First-principles data

Crystal & Symmetry & Functional & Result \\
\hline
chalcopyrite AgAlSe2 & - & r2SCAN & unit cell volume 393.1 Å³; number of formula units Z 4 \\
trigonal CsRb2Ho(PO4)2 & P-3m1 & r2SCAN & unit cell volume (14 atoms) 230.4 Å³ \\
tetragonal LaMg6Al2 & P4/mmm & OFR2 & unit cell volume (9 atoms) 205.8 Å³; volume per atom 22.86 Å³ \\
tetragonal TaBeAlSi & I-4m2 & r2SCAN & unit cell volume (8 atoms) 107.2 Å³ \\
YbAu2 & Fd-3m & PBEsol & cell volume V (Z = 8) 474.3 Å³ \\
ScAlO3 & R3 & SevenNet-0 (machine-learned potential) & cell volume V (hexagonal axes, 30 atoms) 318.5 Å³ \\
monoclinic Ta3WC4 & C2/c & LDA & unit-cell volume 341.0 Å³; number of formula units Z 4 \\
hexagonal MnPtGa & P63/mmc & PBE+D3 & unit cell volume 87.06 Å³; number of atoms in the cell 6 \\
orthorhombic NbTaCSi & Pmm2 & MACE-MPA-0 (machine-learned potential) & cell volume V 58.13 Å³; number of formula units Z 1; volume per atom 14.53 Å³ \\
trigonal Hf2S3Se & P-3m1 & r²SCAN+D3(BJ) & volume of the conventional unit cell 275.8 Å³; number of formula units Z 2; volume per atom 22.98 Å³ \\
γ-InSe & R3m & PBE+D3 & unit-cell volume (hexagonal axes) 362.3 Å³; number of formula units Z 6 \\
AlB2-type HfB2 & - & vdW-DF2 & unit cell volume (Z = 1) 31.04 Å³ \\
orthorhombic Ba2LaFe3O7 & Fmmm & PBE+U & unit cell volume 1548 Å³; number of atoms in the cell 104; volume per atom 14.88 Å³ \\
tetragonal BeZn3O4 & P-4m2 & MACE-MPA-0+D3(BJ) (machine-learned potential) & unit cell volume (8 atoms) 85.03 Å³ \\
NaCl-type InTe & - & PBE & volume of the conventional unit cell 247.4 Å³; number of formula units Z 4 \\
tetragonal MoO2F & P4/mbm & r²SCAN+rVV10 & unit cell volume 112.5 Å³; number of formula units Z 2 \\
orthorhombic Fr2RbHgF5 & Pmc21 & r2SCAN & cell volume 430.4 Å³; number of atoms in the cell 18; volume per atom 23.91 Å³ \\
tetragonal BaAgZnO3 & P4/nmm & r2SCAN & unit cell volume 202.8 Å³; number of formula units Z 2; volume per atom 16.90 Å³ \\
trigonal Co2Ga2Sn & P-3m1 & SG4 & cell volume V 73.33 Å³; number of atoms in the cell 5 \\
tetragonal PtS & - & HSE06 & conventional cell volume 74.52 Å³; number of formula units Z 2 \\
orthorhombic In2Ga3BP6 & Pmm2 & PET-MAD-S 1.6 (machine-learned potential) & unit cell volume (Z = 1) 243.5 Å³ \\
hexagonal ScAuSi & P-6m2 & PET-OMAD-S (machine-learned potential) & unit cell volume 103.3 Å³; number of atoms in the cell 6 \\
tetragonal Hf4NiBi2 & I4/mcm & PBE & volume of the conventional unit cell 633.1 Å³; number of atoms in the cell 28 \\
cubic Mg4Pt4Zn3In & P-43m & SevenNet-l3i5 (machine-learned potential) & unit-cell volume 236.9 Å³; number of atoms in the cell 12 \\